Calculated properties

HSE run on InGaSb2(112) (P-4m2) [zincblende (110)] with an InAs(110) (F-43m) overlayer, coincidence cell 2 (remark: not checked against measurements) finished: valence band offset of InAs with respect to InGaSb2 = -0.70 eV, conduction band offset of InAs with respect to InGaSb2 = -0.53 eV
r²SCAN+rVV10 with dielectric-dependent hybrid r²SCAN band edges run on BeTe(100) (F-43m) with an AlInP2(001) (P-4m2) [zincblende (100)] overlayer, coincidence cell 2 (remark: not checked against measurements) finished: valence band offset of AlInP2 with respect to BeTe = -0.73 eV, conduction band offset of AlInP2 with respect to BeTe = -1.08 eV
r²SCAN+rVV10 with HSE06 band edges run on Si3N4(10-10) (P31c) with a SiGe(110) (F-43m) overlayer finished: valence band offset of SiGe with respect to Si3N4 = 2.23 eV, conduction band offset of SiGe with respect to Si3N4 = -2.91 eV
r²SCAN+rVV10 with HSE06 band edges run on NaCl(100) (Fm-3m) with a BaO(100) (Fm-3m) overlayer finished: valence band offset of BaO with respect to NaCl = 2.09 eV, conduction band offset of BaO with respect to NaCl = -1.37 eV
r²SCAN+rVV10 with HSE06 band edges run on SrIn2O4(001) (Pnma) with a CaMoO4(101) (I41/a) overlayer finished: valence band offset of CaMoO4 with respect to SrIn2O4 = -1.00 eV, conduction band offset of CaMoO4 with respect to SrIn2O4 = 0.33 eV
r²SCAN+rVV10 with HSE06 band edges run on Fm-3m NaBr(110) on Ia-3d Y3Al5O12(110) finished: valence band offset of NaBr with respect to Y3Al5O12 = 0.176 eV, conduction band offset of NaBr with respect to Y3Al5O12 = -0.734 eV
r²SCAN+rVV10 with HSE06 band edges run on GeTe(111) (Fm-3m) with a ThSiO4(100) (I41/amd) overlayer finished: valence band offset of ThSiO4 with respect to GeTe = -4.56 eV, conduction band offset of ThSiO4 with respect to GeTe = 1.97 eV
r²SCAN+rVV10 with HSE06 band edges run on TlAgTe(001) (Pnma) with a Ba3V2O8(0001) (R-3m) overlayer finished: valence band offset of Ba3V2O8 with respect to TlAgTe = -2.81 eV, conduction band offset of Ba3V2O8 with respect to TlAgTe = 1.65 eV
r²SCAN+rVV10 with HSE06 band edges run on C2/c Ta2O5(110) on P42/nmc Zn3P2(101) finished: valence band offset of Ta2O5 with respect to Zn3P2 = -3.28 eV, conduction band offset of Ta2O5 with respect to Zn3P2 = 0.24 eV
r²SCAN+rVV10 with HSE06 band edges run on CuGaSe2(110) (I-42d) with a NdScO3(100) (Pnma) overlayer (remark: 4f levels left out) finished: valence band offset of NdScO3 with respect to CuGaSe2 = -2.74 eV, conduction band offset of NdScO3 with respect to CuGaSe2 = 2.02 eV
r²SCAN+rVV10 with HSE06 band edges run on Fm-3m CaF2(110) on I4/mmm BaO2(001) finished: valence band offset of CaF2 with respect to BaO2 = -3.76 eV, conduction band offset of CaF2 with respect to BaO2 = 1.87 eV
r²SCAN+rVV10 with HSE06 band edges run on InSbS3(001) (Pnma) with a Mg2Ge(111) (Fm-3m) overlayer finished: valence band offset of Mg2Ge with respect to InSbS3 = 1.94 eV, conduction band offset of Mg2Ge with respect to InSbS3 = 0.214 eV
r²SCAN+rVV10 with HSE06 band edges run on P-3m1 CaCd2Sb2(10-11) on F-43m AlSb(110) finished: valence band offset of CaCd2Sb2 with respect to AlSb = 0.38 eV, conduction band offset of CaCd2Sb2 with respect to AlSb = -0.59 eV
r²SCAN+rVV10 with HSE06 band edges run on Pnma Sr3GeO(100) on F-43m InAs(110) finished: valence band offset of Sr3GeO with respect to InAs = 0.238 eV, conduction band offset of Sr3GeO with respect to InAs = 0.605 eV
r²SCAN+rVV10 with HSE06 band edges run on Si2CN4(100) (Aea2) with a SrMg2Sb2(0001) (P-3m1) overlayer finished: valence band offset of SrMg2Sb2 with respect to Si2CN4 = 2.29 eV, conduction band offset of SrMg2Sb2 with respect to Si2CN4 = -2.19 eV
r²SCAN+rVV10 with dielectric-dependent hybrid r²SCAN band edges run on CuInSe2(110) (I-42d) with a Ge(110) (Fd-3m) overlayer finished: valence band offset of Ge with respect to CuInSe2 = 0.70 eV [experiment: the interface of Ge with CuInSe2: valence band offset 0.48 eV (Ge's edge is the higher, amorphous Ge on fractured CuInSe2, staggered gaps, photoemission)]
r²SCAN+rVV10 with HSE06 band edges run on BaZrO3(110) (Pm-3m) with an Ag2SeO4(011) (Fddd) overlayer finished: valence band offset of Ag2SeO4 with respect to BaZrO3 = -0.371 eV, conduction band offset of Ag2SeO4 with respect to BaZrO3 = -3.02 eV
r²SCAN+rVV10 with HSE06 band edges run on BaZrO3(100) (Pm-3m) with an YCuO2(11-20) (P63/mmc) overlayer, coincidence cell 2 finished: valence band offset of YCuO2 with respect to BaZrO3 = 1.71 eV, conduction band offset of YCuO2 with respect to BaZrO3 = 0.956 eV
r²SCAN+rVV10 with HSE06 band edges run on Bi2OS2(001) (P4/nmm) with an InGaAs2(100) (P-4m2) [zincblende (110)] overlayer finished: valence band offset of InGaAs2 with respect to Bi2OS2 = 0.924 eV, conduction band offset of InGaAs2 with respect to Bi2OS2 = 0.544 eV
r²SCAN+rVV10 with HSE06 band edges run on InGaSb2(100) (P-4m2) [zincblende (110)] with an InSb(110) (F-43m) overlayer (remark: not checked against measurements) finished: valence band offset of InSb with respect to InGaSb2 = -0.06 eV, conduction band offset of InSb with respect to InGaSb2 = -0.08 eV
r²SCAN+rVV10 with HSE06 band edges run on P21/c As2Se3(010) on F-43m ScPtSb(110) finished: valence band offset of As2Se3 with respect to ScPtSb = -0.846 eV, conduction band offset of As2Se3 with respect to ScPtSb = 0.341 eV
r²SCAN+rVV10 with HSE06 band edges run on BaSnO3(100) (Pm-3m) with an AlO2H(100) (Pnma) overlayer finished: valence band offset of AlO2H with respect to BaSnO3 = -0.587 eV, conduction band offset of AlO2H with respect to BaSnO3 = 4.68 eV
r²SCAN+rVV10 with HSE06 band edges run on Si2CN4(100) (Aea2) with an AlSb(110) (F-43m) overlayer finished: valence band offset of AlSb with respect to Si2CN4 = 1.75 eV, conduction band offset of AlSb with respect to Si2CN4 = -2.47 eV
r²SCAN+rVV10 with HSE06 band edges run on Pnma Cs2S(100) on Fm-3m Mg2Sn(110) finished: valence band offset of Cs2S with respect to Mg2Sn = -0.12 eV, conduction band offset of Cs2S with respect to Mg2Sn = 3.05 eV
r²SCAN+rVV10 with dielectric-dependent hybrid r²SCAN band edges run on MgGeAs2(101) (I-42d) with a CuInSe2(101) (I-42d) overlayer, coincidence cell 2 (remark: this method missed its lab check) finished: valence band offset of CuInSe2 with respect to MgGeAs2 = -0.40 eV, conduction band offset of CuInSe2 with respect to MgGeAs2 = -1.31 eV
r²SCAN+rVV10 with HSE06 band edges run on MgBe2N2(10-11) (P-3m1) with a MgO(100) (Fm-3m) overlayer finished: valence band offset of MgO with respect to MgBe2N2 = -2.36 eV, conduction band offset of MgO with respect to MgBe2N2 = -1.09 eV
r²SCAN+rVV10 with HSE06 band edges run on F-43m BP(111)B on P63/mmc MoSe2(0001) finished: valence band offset of BP with respect to MoSe2 = -0.760 eV, conduction band offset of BP with respect to MoSe2 = -0.211 eV
r²SCAN+rVV10 with HSE06 band edges run on Fm-3m K2Pt(111) on P-4m2 InGaSb2(100) [zincblende (110)] finished: valence band offset of K2Pt with respect to InGaSb2 = -0.434 eV, conduction band offset of K2Pt with respect to InGaSb2 = 1.28 eV
r²SCAN+rVV10 with HSE06 band edges run on In6WO12(0001) (R-3) with a PtF4(100) (Fdd2) overlayer finished: valence band offset of PtF4 with respect to In6WO12 = -1.32 eV, conduction band offset of PtF4 with respect to In6WO12 = -1.74 eV
r²SCAN+rVV10 with HSE06 band edges run on I4/mmm Bi2O2Te(112) on Pnma GeS(100) finished: valence band offset of Bi2O2Te with respect to GeS = 0.349 eV, conduction band offset of Bi2O2Te with respect to GeS = -1.14 eV
r²SCAN+rVV10 with HSE06 band edges run on PbZrO3(001) (Pbam) with a Ge(110) (Fd-3m) overlayer finished: valence band offset of Ge with respect to PbZrO3 = 2.65 eV, conduction band offset of Ge with respect to PbZrO3 = -0.21 eV
r²SCAN+rVV10 with dielectric-dependent hybrid r²SCAN band edges run on CuInS2(110) (I-42d) with a ZnGeP2(110) (I-42d) overlayer (remark: not checked against measurements) finished: valence band offset of ZnGeP2 with respect to CuInS2 = 0.08 eV, conduction band offset of ZnGeP2 with respect to CuInS2 = 0.80 eV